r²SCAN+rVV10 run on amorphous In35Sn35Ge30 oxide (remark: a learned potential made the glass) finished: vibrational entropy S_vib at room temperature = 2.42 k_B per atom, ZPE = 69.6 meV atom⁻¹
r²SCAN+rVV10 run on a-In17Ag5As21Se57 (remark: a learned potential made the glass) finished: vibrational entropy S_vib at room temperature = 5.14 k_B per atom, ZPE = 24.2 meV atom⁻¹
r²SCAN+rVV10 run on a-(TiO2)0.883(Al2O3)0.117 (remark: a learned potential made the glass) finished: vibrational entropy S_vib at room temperature = 1.94 k_B per atom, ZPE = 78.2 meV atom⁻¹
DFT-r2SCAN run on amorphous W67N33 (remark: a learned potential made the glass) finished: vibrational entropy S_vib at room temperature = 3.33 k_B per atom, ZPE = 51.1 meV atom⁻¹
DFT-r2SCAN run on amorphous Ni65Zn35 alloy (remark: a learned potential made the glass; some cells are partly ordered) finished: vibrational entropy S_vib at room temperature = 3.86 k_B per atom, ZPE = 33.5 meV atom⁻¹
r²SCAN+rVV10 run on amorphous 50.4Al2O3·49.6HfO2 (remark: a learned potential made the glass) finished: vibrational entropy S_vib at room temperature = 1.89 k_B per atom, ZPE = 82.6 meV atom⁻¹
r²SCAN+rVV10 run on a-Ge14Te36Se50 (remark: a learned potential made the glass) finished: vibrational entropy S_vib at room temperature = 5.45 k_B per atom, ZPE = 23.1 meV atom⁻¹
r²SCAN+rVV10 run on a-(TiO2)0.919(Bi2O3)0.081 (remark: a learned potential made the glass) finished: vibrational entropy S_vib at room temperature = 2.25 k_B per atom, ZPE = 71.1 meV atom⁻¹
r²SCAN+rVV10 run on a-Si73N27 (at.%, ρ = 2.443 g/cm³) (remark: a learned potential made the glass) finished: vibrational entropy S_vib at room temperature = 1.91 k_B per atom, ZPE = 80.2 meV atom⁻¹
r²SCAN+rVV10 run on amorphous 19In2O3·35.7ZnO·27.4ZrO2·17.9HfO2 (remark: a learned potential made the glass) finished: vibrational entropy S_vib at room temperature = 2.62 k_B per atom, ZPE = 61.9 meV atom⁻¹
r²SCAN+rVV10 run on amorphous 73Al2O3·27Nb2O5 (remark: a learned potential made the glass) finished: vibrational entropy S_vib at room temperature = 1.78 k_B per atom, ZPE = 85.2 meV atom⁻¹
r²SCAN+rVV10 run on a-Si0.79B0.21O1.426N0.313 (remark: a learned potential made the glass) finished: vibrational entropy S_vib at room temperature = 1.54 k_B per atom, ZPE = 111 meV atom⁻¹
r²SCAN+rVV10 run on a-Sb36Te39Se25 (remark: a learned potential made the glass) finished: vibrational entropy S_vib at room temperature = 5.85 k_B per atom, ZPE = 18.5 meV atom⁻¹
r²SCAN+rVV10 run on amorphous 55Ta2O5·26.4TiO2·18.6GeO2 (remark: a learned potential made the glass) finished: vibrational entropy S_vib at room temperature = 2.38 k_B per atom, ZPE = 73.3 meV atom⁻¹
r²SCAN+rVV10 run on a-Ge20Si12As5Se63 (remark: a learned potential made the glass) finished: vibrational entropy S_vib at room temperature = 4.56 k_B per atom, ZPE = 32.3 meV atom⁻¹
r²SCAN+rVV10 run on amorphous Si62Al38 oxynitride with 43% N (remark: a learned potential made the glass) finished: vibrational entropy S_vib at room temperature = 1.44 k_B per atom, ZPE = 103 meV atom⁻¹
r²SCAN+rVV10 run on a-Ge30As30Te28Se12 (remark: a learned potential made the glass) finished: vibrational entropy S_vib at room temperature = 4.99 k_B per atom, ZPE = 25.4 meV atom⁻¹
DFT-r2SCAN run on amorphous Co53Hf18Ni17Fe12 alloy (remark: a learned potential made the glass) finished: vibrational entropy S_vib at room temperature = 3.87 k_B per atom, ZPE = 33.3 meV atom⁻¹
DFT-r2SCAN run on amorphous Co68Nb18Fe14 (remark: a learned potential made the glass; some cells are partly ordered) finished: vibrational entropy S_vib at room temperature = 3.64 k_B per atom, ZPE = 35.3 meV atom⁻¹
r²SCAN+rVV10 run on amorphous 35.1GeO2·17In2O3·33.9SnO2·14ZnO (remark: a learned potential made the glass) finished: vibrational entropy S_vib at room temperature = 2.45 k_B per atom, ZPE = 69.0 meV atom⁻¹
r²SCAN+rVV10 run on a-Hf0.84Lu0.16O0.768N0.768 (remark: a learned potential made the glass) finished: vibrational entropy S_vib at room temperature = 2.60 k_B per atom, ZPE = 65.6 meV atom⁻¹
r²SCAN+rVV10 run on amorphous 59SiO2·28BaO·13MgO (remark: a learned potential made the glass) finished: vibrational entropy S_vib at room temperature = 2.25 k_B per atom, ZPE = 86.7 meV atom⁻¹
r²SCAN+rVV10 run on a-Ge36Si17Sb16Te31 (remark: a learned potential made the glass) finished: vibrational entropy S_vib at room temperature = 4.75 k_B per atom, ZPE = 29.1 meV atom⁻¹
r²SCAN+rVV10 run on amorphous ZrO2 (remark: a learned potential made the glass) finished: vibrational entropy S_vib at room temperature = 2.24 k_B per atom, ZPE = 68.4 meV atom⁻¹